AlSr2Ge2 (C2/m, No. 12)
functional: r²SCAN
elastic stiffness C44: 37.6 GPa
elastic stiffness C55: 27.8 GPa
elastic stiffness C66: 28.6 GPa
elastic stiffness C15: -3.4 GPa
elastic stiffness C25: 0.5 GPa
elastic stiffness C35: -23.6 GPa